DFT results

crystal	symmetry	method	remark	result
KTlAl₂Se₄	I422	r2SCAN+rVV10	-	magnetic moment 0.00 μB per formula unit
Ba₃AsP₂	P-62m	r2SCAN+rVV10	-	magnetic moment 0.00 μB per formula unit
Ba2VO3H	Immm	PBEsol	doubtful: it relaxed to a cell whose proportions differ from the given one's by over 8%	net moment 0.00 μB/formula unit
VCoSi	P2₁/m	r2SCAN	-	magnetic moment per formula unit 0.00 μB
PbAu₈O₃(SeO₃)₇	P1	optB86b-vdW	-	net magnetic moment 0.00 μB/formula unit
FeSi₂	I4/mcm	r2SCAN	not the ground state	total magnetic moment 1.18 μB/formula unit
Pb₂(VO)₃(SeO₃)₅	Pnma	PBE	in its own antiferromagnetic order	net magnetic moment 0.00 μB/formula unit
TiBr2I	Ama2	r2SCAN+D3(BJ)	-	net moment 0.15 μB/formula unit